Simulation summary

cubic GaMg2Li (Fm-3m) was studied in r²SCAN, where its total magnetic moment equals 0.00 μB/formula unit.
Within BLYP, α-Cr2Zr is found to have a total spin moment of 0.00 μB per formula unit.
Within r²SCAN, Ti2Co5GaB2 (P4/mbm) is found to have a magnetic moment per formula unit of 1.5 μB.
orthorhombic BeY4S2 (Cmcm) was studied in r²SCAN (remark: the magnetic order is undecided), where its magnetic moment equals 0.67 μB per formula unit.
Within r²SCAN, monoclinic VTi (P2_1/m) is found to have a net magnetic moment of 0.00 μB per formula unit.
orthorhombic HgRa2F8 (Immm) was studied in r²SCAN, where its total magnetic moment per formula unit equals 0.70 μB.
FeAlSb6 (C2/m) was studied in r2SCAN+rVV10, where its total magnetic moment equals 0.00 μB/formula unit.
rhombohedral Hf3B4N (R-3m) was studied in r²SCAN, where its total spin moment equals 0.00 μB/formula unit.
orthorhombic AlIn2As3 (Cmc2_1) was studied in r2SCAN+rVV10, where its net magnetic moment equals 0.00 μB per formula unit.
Within r2SCAN+rVV10, tetragonal Nb5Te4 (I4/m) is found to have a total magnetic moment per formula unit of 0.00 μB.
hexagonal OsFe3Zr2 (P6_3/mmc) was studied in r2SCAN+rVV10 (remark: the magnetic order is undecided), where its total magnetic moment equals 6.09 μB/formula unit.
Within PBEsol+SOC, cubic PuSi (Fm-3m) (remark: not the ground state) is found to have a net magnetic moment of 4.23 μB/formula unit.